First-principles data

Bi5Cu2O12 in C2/m, No. 12 was studied in DFT-r2SCAN, where its states at Fermi level with spin-orbit coupling equals 0.22 per eV per atom. Within DFT-r2SCAN, FeTa4S8 in P6_3/mmc, No. 194 is found to have a states at Fermi level with spin-orbit coupling of 0.37 per eV per atom and a cohesive energy with spin-orbit coupling of 5.64 eV/atom. Within DFT-r2SCAN, Sc12Ni5Bi in Immm, No. 71 is found to have a states at Fermi level with spin-orbit coupling of 0.80 per eV per atom. Within DFT-r2SCAN, Zr10Bi7 in P-31m, No. 162 is found to have a states at Fermi level with spin-orbit coupling of 0.60 per eV per atom. InHf4N3 in P6_3/mmc, No. 194 was studied in DFT-r2SCAN, where its states at Fermi level with spin-orbit coupling equals 0.21 per eV per atom. Sr7Bi3O2 in I4/mmm, No. 139 was studied in r2SCAN+rVV10, where its states at Fermi level with spin-orbit coupling equals 0.32 per eV per atom. CaAg6Sn2 in P4/mmm, No. 123 was studied in DFT-r2SCAN, where its states at Fermi level with spin-orbit coupling equals 0.27 per eV per atom. Nb3WMo in C2/m was studied in DFT-r2SCAN, where its states at Fermi level with spin-orbit coupling equals 0.70 per eV per atom.